DFT results

zircon-type HfSiO4, element: O by r²SCAN+rVV10, harmonic => one-dimensional root-mean-square displacement of oxygen at 298 K from r2SCAN 0.072 Å